| formula | symmetry | functional | remark | result |
|---|---|---|---|---|
| CaGa2As2 | P6_3/mmc | HSE06+SOC | - | undoped conductivity over relaxation time (a, 300 K) 9.9e-05 ×10¹⁸ per Ω m s; undoped conductivity over relaxation time (a, 600 K) 0.026 ×10¹⁸ per Ω m s; undoped conductivity over relaxation time (a, 900 K) 0.23 ×10¹⁸ per Ω m s; undoped conductivity over relaxation time (c, 600 K) 0.074 ×10¹⁸ per Ω m s; undoped conductivity over relaxation time (c, 900 K) 0.58 ×10¹⁸ per Ω m s |
| irarsite (IrAsS) | P2_13 | r2SCAN+SOC | - | undoped conductivity over relaxation time (900 K) 0.00012 ×10¹⁸ per Ω m s |
| BaAu2SiS4 | I222 | HSE06+SOC | - | undoped conductivity over relaxation time (a, 900 K) 0.00013 ×10¹⁸ per Ω m s; undoped conductivity over relaxation time (b, 900 K) 0.00016 ×10¹⁸ per Ω m s; undoped conductivity over relaxation time (c, 900 K) 0.00014 ×10¹⁸ per Ω m s |
| antimony telluroiodide | C2/m | HSE06+SOC | - | undoped conductivity over relaxation time (best conducting, 600 K) 0.00044 ×10¹⁸ per Ω m s; undoped conductivity over relaxation time (best conducting, 900 K) 0.023 ×10¹⁸ per Ω m s; undoped conductivity over relaxation time (second, 600 K) 0.00030 ×10¹⁸ per Ω m s; undoped conductivity over relaxation time (second, 900 K) 0.014 ×10¹⁸ per Ω m s; undoped conductivity over relaxation time (third, 600 K) 0.00012 ×10¹⁸ per Ω m s; undoped conductivity over relaxation time (third, 900 K) 0.0068 ×10¹⁸ per Ω m s |
| PtS4F | P-1 | r2SCAN+SOC | - | undoped conductivity over relaxation time (best conducting, 900 K) 0.00013 ×10¹⁸ per Ω m s; undoped conductivity over relaxation time (second, 900 K) 8.2e-05 ×10¹⁸ per Ω m s; undoped conductivity over relaxation time (third, 900 K) 4.2e-05 ×10¹⁸ per Ω m s |
| Sn3GeTe4 | R3m | r2SCAN+SOC | The undoped crystal's own electrons and holes change the coefficient by 10 μV/K or more up to 10¹⁸ per cm³ at 300 K, up to 10¹⁹ at 600 K and up to 10¹⁹ at 900 K, and the second set's often at heavier doping and lower temperature too. Those values hang on the gap, and on giving electrons and holes the same relaxation time. r2SCAN usually makes a gap too narrow. HSE06 gives these bands a gap of 0.17 eV | undoped conductivity over relaxation time (300 K) 0.10 ×10¹⁸ per Ω m s; undoped conductivity over relaxation time (600 K) 0.84 ×10¹⁸ per Ω m s; undoped conductivity over relaxation time (900 K) 2.8 ×10¹⁸ per Ω m s |
| CaAlSiH | P3m1 | HSE06+SOC | - | undoped conductivity over relaxation time (a, 600 K) 0.0018 ×10¹⁸ per Ω m s; undoped conductivity over relaxation time (a, 900 K) 0.058 ×10¹⁸ per Ω m s; undoped conductivity over relaxation time (c, 600 K) 0.00068 ×10¹⁸ per Ω m s; undoped conductivity over relaxation time (c, 900 K) 0.020 ×10¹⁸ per Ω m s |
| BiSiTe3 | R-3 | r2SCAN+SOC | The undoped crystal's own electrons and holes change the coefficient by 10 μV/K or more up to 10¹⁹ per cm³ at 600 K and up to 10¹⁹ at 900 K, and the second set's often at heavier doping and lower temperature too. Those values, of which some even have their sign reversed, hang on the gap, and on giving electrons and holes the same relaxation time. r2SCAN usually makes a gap too narrow. HSE06 gives these bands a gap of 0.39 eV | undoped conductivity over relaxation time (300 K) 0.0025 ×10¹⁸ per Ω m s; undoped conductivity over relaxation time (600 K) 0.13 ×10¹⁸ per Ω m s; undoped conductivity over relaxation time (900 K) 0.67 ×10¹⁸ per Ω m s |
| Ta2Ni3S8 | Pbam | r2SCAN+SOC | The undoped crystal's own electrons and holes change the coefficient by 10 μV/K or more up to 10¹⁹ per cm³ at 600 K and up to 10²⁰ at 900 K, and the second set's often at heavier doping and lower temperature too. Those values, of which some even have their sign reversed, hang on the gap, and on giving electrons and holes the same relaxation time. r2SCAN usually makes a gap too narrow | undoped conductivity over relaxation time (a, 600 K) 0.0081 ×10¹⁸ per Ω m s; undoped conductivity over relaxation time (a, 900 K) 0.14 ×10¹⁸ per Ω m s; undoped conductivity over relaxation time (b, 600 K) 0.0055 ×10¹⁸ per Ω m s; undoped conductivity over relaxation time (b, 900 K) 0.086 ×10¹⁸ per Ω m s; undoped conductivity over relaxation time (c, 600 K) 0.040 ×10¹⁸ per Ω m s; undoped conductivity over relaxation time (c, 900 K) 0.61 ×10¹⁸ per Ω m s |
| LiRh2Si2 | P4/mbm | HSE06+SOC | - | undoped conductivity over relaxation time (300 K) 420 ×10¹⁸ per Ω m s; undoped conductivity over relaxation time (600 K) 420 ×10¹⁸ per Ω m s; undoped conductivity over relaxation time (900 K) 420 ×10¹⁸ per Ω m s |
| SrPd3O4 | Pm-3n | r2SCAN+SOC | The undoped crystal's own electrons and holes change the coefficient by 10 μV/K or more up to 10²⁰ per cm³ at 300 K, up to 10²¹ at 600 K and up to 10²¹ at 900 K, and the second set's often at heavier doping and lower temperature too. Those values, of which some even have their sign reversed, hang on the overlap, and on giving electrons and holes the same relaxation time. r2SCAN can close a real gap | undoped conductivity over relaxation time (300 K) 13 ×10¹⁸ per Ω m s; undoped conductivity over relaxation time (600 K) 24 ×10¹⁸ per Ω m s; undoped conductivity over relaxation time (900 K) 34 ×10¹⁸ per Ω m s |
| PrCoAl4 | Pmma | r2SCAN+SOC | The undoped crystal's own electrons and holes change the coefficient by 10 μV/K or more up to 10²¹ per cm³ at 300 K, up to 10²¹ at 600 K and up to 10²¹ at 900 K, and the second set's often at heavier doping and lower temperature too. Those values, of which some even have their sign reversed, hang on the overlap, and on giving electrons and holes the same relaxation time. In the DFT code and without spin-orbit coupling, HSE06 gives these bands no gap | undoped conductivity over relaxation time (c, 300 K) 84 ×10¹⁸ per Ω m s; undoped conductivity over relaxation time (c, 600 K) 84 ×10¹⁸ per Ω m s; undoped conductivity over relaxation time (c, 900 K) 86 ×10¹⁸ per Ω m s |
| PbNb3S6 | P6_3/mcm | HSE06+SOC | - | undoped conductivity over relaxation time (300 K) 110 ×10¹⁸ per Ω m s; undoped conductivity over relaxation time (600 K) 110 ×10¹⁸ per Ω m s; undoped conductivity over relaxation time (900 K) 110 ×10¹⁸ per Ω m s |
| TlTbS2 | R-3m | r2SCAN+SOC | - | undoped conductivity over relaxation time (900 K) 0.00022 ×10¹⁸ per Ω m s |
| Cu3AsS4 | P-43m | r2SCAN+SOC | The undoped crystal's own electrons and holes change the coefficient by 10 μV/K or more up to 10²¹ per cm³ at 300 K, up to 10²¹ at 600 K and up to 10²¹ at 900 K, and the second set's often at heavier doping and lower temperature too. Those values hang on the overlap, and on giving electrons and holes the same relaxation time. r2SCAN can close a real gap. HSE06 gives these bands no gap | undoped conductivity over relaxation time (300 K) 91 ×10¹⁸ per Ω m s; undoped conductivity over relaxation time (600 K) 92 ×10¹⁸ per Ω m s; undoped conductivity over relaxation time (900 K) 94 ×10¹⁸ per Ω m s |
| Sr2VN3 | Cmce | r2SCAN+SOC | - | undoped conductivity over relaxation time (900 K) 0.00012 ×10¹⁸ per Ω m s |
| SrAg4Sb2 | R-3m | r2SCAN+SOC | The undoped crystal's own electrons and holes change the coefficient by 10 μV/K or more up to 10²¹ per cm³ at 300 K, up to 10²¹ at 600 K and up to 10²¹ at 900 K, and the second set's often at heavier doping and lower temperature too. Those values, of which some even have their sign reversed, hang on the overlap, and on giving electrons and holes the same relaxation time. r2SCAN can close a real gap. HSE06 gives these bands no gap | undoped conductivity over relaxation time (300 K) 92 ×10¹⁸ per Ω m s; undoped conductivity over relaxation time (600 K) 93 ×10¹⁸ per Ω m s; undoped conductivity over relaxation time (900 K) 95 ×10¹⁸ per Ω m s |
| Cu3POSe3 | Cm | r2SCAN+SOC | The undoped crystal's own electrons and holes change the coefficient by 10 μV/K or more up to 10¹⁸ per cm³ at 600 K and up to 10¹⁹ at 900 K, and the second set's often at heavier doping and lower temperature too. Those values, of which some even have their sign reversed, hang on the gap, and on giving electrons and holes the same relaxation time. r2SCAN usually makes a gap too narrow. HSE06 gives these bands a gap of 1.28 eV | undoped conductivity over relaxation time (300 K) 7.8e-05 ×10¹⁸ per Ω m s; undoped conductivity over relaxation time (600 K) 0.027 ×10¹⁸ per Ω m s; undoped conductivity over relaxation time (900 K) 0.25 ×10¹⁸ per Ω m s |
| DyCuOSe | P4/nmm | r2SCAN+SOC | - | undoped conductivity over relaxation time (a, 900 K) 0.00025 ×10¹⁸ per Ω m s; undoped conductivity over relaxation time (c, 900 K) 0.00012 ×10¹⁸ per Ω m s |
| InGeTe3 | R-3 | r2SCAN+SOC | The undoped crystal's own electrons and holes change the coefficient by 10 μV/K or more up to 10¹⁹ per cm³ at 900 K, and the second set's often at heavier doping and lower temperature too. Those values hang on the gap, and on giving electrons and holes the same relaxation time. r2SCAN usually makes a gap too narrow. HSE06 gives these bands a gap of 0.95 eV | undoped conductivity over relaxation time (a, 600 K) 0.0077 ×10¹⁸ per Ω m s; undoped conductivity over relaxation time (a, 900 K) 0.16 ×10¹⁸ per Ω m s; undoped conductivity over relaxation time (c, 600 K) 0.0035 ×10¹⁸ per Ω m s; undoped conductivity over relaxation time (c, 900 K) 0.085 ×10¹⁸ per Ω m s |
| Ca5Ga2As6 | Pbam | r2SCAN+SOC | The undoped crystal's own electrons and holes change the coefficient by 10 μV/K or more up to 10¹⁹ per cm³ at 600 K and up to 10²⁰ at 900 K, and the second set's often at heavier doping and lower temperature too. Those values, of which some even have their sign reversed, hang on the gap, and on giving electrons and holes the same relaxation time. r2SCAN usually makes a gap too narrow. HSE06 gives these bands a gap of 0.69 eV | undoped conductivity over relaxation time (a, 300 K) 0.00042 ×10¹⁸ per Ω m s; undoped conductivity over relaxation time (a, 600 K) 0.028 ×10¹⁸ per Ω m s; undoped conductivity over relaxation time (a, 900 K) 0.13 ×10¹⁸ per Ω m s; undoped conductivity over relaxation time (b, 300 K) 0.0024 ×10¹⁸ per Ω m s; undoped conductivity over relaxation time (b, 600 K) 0.23 ×10¹⁸ per Ω m s; undoped conductivity over relaxation time (b, 900 K) 1.1 ×10¹⁸ per Ω m s |
| Ag2In2TeSe3 | C2 | HSE06+SOC | - | undoped conductivity over relaxation time (best conducting, 600 K) 0.00083 ×10¹⁸ per Ω m s; undoped conductivity over relaxation time (best conducting, 900 K) 0.025 ×10¹⁸ per Ω m s; undoped conductivity over relaxation time (second, 600 K) 0.00078 ×10¹⁸ per Ω m s; undoped conductivity over relaxation time (second, 900 K) 0.024 ×10¹⁸ per Ω m s; undoped conductivity over relaxation time (third, 600 K) 0.00072 ×10¹⁸ per Ω m s; undoped conductivity over relaxation time (third, 900 K) 0.022 ×10¹⁸ per Ω m s |
| Te3Se4 | C2/m | HSE06+SOC | - | undoped conductivity over relaxation time (300 K) 98 ×10¹⁸ per Ω m s; undoped conductivity over relaxation time (600 K) 95 ×10¹⁸ per Ω m s; undoped conductivity over relaxation time (900 K) 92 ×10¹⁸ per Ω m s |
| BaMg2P2 | P-3m1 | r2SCAN+SOC | - | undoped conductivity over relaxation time (a, 900 K) 0.0024 ×10¹⁸ per Ω m s; undoped conductivity over relaxation time (c, 900 K) 0.00088 ×10¹⁸ per Ω m s |